Formula	Space group	Method	Average interband ε₂ between 800 and 2500 nm
Ti2AuIn	P4/mmm	DFT (r2SCAN)	25
monoclinic TaNi2TeSe2	P21/m	r2SCAN+rVV10	11
rhombohedral Cu8AuSe6	R-3	DFT (r2SCAN)	11
monoclinic Sc6PdP2Se3	C2/m	DFT (r2SCAN)	22
orthorhombic Fe5Pd	Cmmm	DFT (r2SCAN)	26
rhombohedral PtTi3Te6	R-3	DFT (r2SCAN)	27
Hf4Ni4Si7	I4/mmm	DFT (r2SCAN)	34
monoclinic Cs2Hg5	C2/m	DFT (r2SCAN)	17